According to r2SCAN+rVV10 with HSE06 band edges, 1L SnS supported on Pt(111) (remark: the sheet didn't stay whole; this method failed a lab check: a barrier's change between two contacts, against spectra) has a Schottky barrier to the conduction band of 0.994 eV and a Schottky barrier to the valence band of 1.144 eV.
At the DFT-r2SCAN level, ZnHfN2 (P3m1) shows a net spin moment of 0.00 μB per atom.